Calculated properties

* LiC(112) with a hexaindium heptasulfide (001) overlayer: r2SCAN+rVV10 work of separation 0.416 J/m2, minimum interfacial distance 1.68 Å, interface dipole 1.25 eV